DFT results

| Formula | Space group | Case | Method | Result |
|---|---|---|---|---|
| Tm2OS2 | P21/c, #14 | at 600 K | DFT-r2SCAN | frequency below which heat is carried (50%) 43 cm-1; frequency below which heat is carried (90%) 134 cm-1 |
| Pd3Au4Al4 | Immm, #71 | - | DFT-r2SCAN | plasma frequency 5.20 eV; rms Fermi velocity 8.07 ×10⁵ m/s; resistivity times mean free path 15.4 ×10⁻¹⁶ Ω m²; lowest plasma frequency 5.00 eV; highest plasma frequency 5.32 eV; resistivity times mean free path along best axis 13.9 ×10⁻¹⁶ Ω m² |